1. Sr2Ag3AuGa4 (space group P-4m2): DFT (r2SCAN) width of hyperbolic range 0.00 eV, mean interband ε2 from 800 to 2500 nm 39
2. CaSc₂MgAu₄ (space group R3̄m, rhombohedral): DFT (r2SCAN) width of hyperbolic range 0.00 eV, mean interband ε2 from 800 to 2500 nm 42
3. La₂AuSn₈ (space group P4/mmm, tetragonal): DFT (r2SCAN) width of hyperbolic range 0.00 eV, mean interband ε2 from 800 to 2500 nm 70